| formula | space group | theory | remark | result |
|---|---|---|---|---|
| cubic IrPb2 | Fm-3m | DFT (r2SCAN) | - | conventional cell volume 291.9 Å³; number of atoms in the cell 12 |
| Fe3Pt6Mn2Ni | C2/m | hybrid DFT (HSE06) | not the ground state; doubtful: the cell isn't fully relaxed | conventional cell volume 348.7 Å³; number of formula units Z 2; volume per atom 14.53 Å³ |
| tetragonal LiBa4Ga5Se12 | P-421c | HSEsol | - | conventional cell volume (44 atoms) 1191 Å³ |
| rhombohedral AgAu3Bi2 | R-3m | DFT (r2SCAN) | - | conventional cell volume (hexagonal axes) 388.3 Å³; number of formula units Z 3 |